Computed values

BaBiO(AsO4) [P-1], holes / HSE06+SOC / highest power factor over relaxation time (300 K) 7.6 ×10¹⁰ W/(m K² s) / highest power factor over relaxation time (600 K) 16 ×10¹⁰ W/(m K² s) / highest power factor over relaxation time (900 K) 20 ×10¹⁰ W/(m K² s)
YOBr/CdPSe$_3$ heterobilayer / r²SCAN+rVV10 / binding energy 11.0 meV/Å² / spacing 3.57 Å / interface dipole -0.0441 eV